First-principles data

formula & symmetry & case & theory & Seebeck coefficient at 900 K and a carrier concentration of 1e+18 cm⁻³ [μV/K] & Seebeck coefficient at 900 K and a carrier concentration of 1e+19 cm⁻³ [μV/K] & Seebeck coefficient at 900 K and a carrier concentration of 1e+20 cm⁻³ [μV/K] & Seebeck coefficient at 900 K and a carrier concentration of 1e+21 cm⁻³ [μV/K] \\
\hline
ScAuBaSe₃ & P2₁/m, #11 & p-type transport & HSE06 + spin-orbit coupling & 396 & 397 & 210 & 51 \\